tetragonal RbNaIn₂Si₂ in P4mm by r²SCAN (remark: doubtful) => lattice constant c 8.460 Å
RuCu2O5 in I4mm, -2.4% biaxial strain in the (001) plane by rev-vdW-DF2 (remark: doubtful) => lattice constant c 9.371 Å
V5Si3 in I4/mcm by GGA-PBE => lattice constant c 4.729 Å; vs lab value: a = 9.428, c = 4.755 Å (tetragonal)
trigonal KCu₃Se₂ in P-3m1 by r²SCAN (remark: doubtful: two programs disagree under PBEsol) => lattice constant c 6.512 Å, mean distance from the K site to its 6 nearest neighbours 3.362 Å
TlRhSe2 in R-3m by GGA-PBEsol (remark: doubtful) => lattice constant c 20.99 Å
NbS in P-6m2, -2% biaxial strain in the (10-10) plane by r²SCAN => lattice constant c 3.247 Å, density 6.799 g/cm³, mean distance to the nearest neighbour 2.496 Å, shortest distance from Nb to its first shell of neighbours 2.496 Å, longest distance from Nb to its first shell of neighbours 2.511 Å, strain normal to the (10-10) plane 1.664 %; vs lab value: unstrained NbS (WC type, P-6m2): a = 3.32, c = 3.23 Å (S-poor, in equilibrium with Nb, X-ray powder diffraction)
tetragonal Sr₂Mn₂OSe₂F₂ in I4/mmm, external pressure of 12 GPa by r²SCAN (remark: doubtful: two programs disagree under PBEsol) => lattice constant c 16.92 Å
rhombohedral InNiF₆ in R-3, +1.5% strain applied along the [0001] axis by r²SCAN => lattice constant c 13.94 Å, density 4.676 g/cm³, mean distance to the nearest neighbour 1.921 Å, shortest distance from In to its first shell of neighbours 2.084 Å, longest distance from In to its first shell of neighbours 2.084 Å, mean transverse strain -0.774 %
rhombohedral CuSnO₃ in R-3 by r²SCAN (remark: doubtful) => lattice constant c 13.95 Å
tetragonal Ba₂MgS₂Br₂ in I4/mmm, biaxial ε∥ = -1%, (100) plane by r²SCAN => lattice constant c 16.54 Å, density 4.272 g/cm³, mean distance to the nearest neighbour 2.811 Å, shortest distance from Mg to its first shell of neighbours 2.458 Å, longest distance from Mg to its first shell of neighbours 2.499 Å, strain normal to the (100) plane 0.625 %
tetragonal CuBiOTe in P4/nmm, +1.5% strain applied along the [100] axis by r²SCAN => lattice constant c 9.585 Å, density 8.789 g/cm³, mean distance to the nearest neighbour 2.494 Å, shortest distance from O to its first shell of neighbours 2.345 Å, longest distance from O to its first shell of neighbours 2.366 Å, mean transverse strain -0.461 %; vs lab value: unstrained CuBiOTe (tetragonal layered, P4/nmm): a = 4.038, c = 9.518 Å (XRD refinement)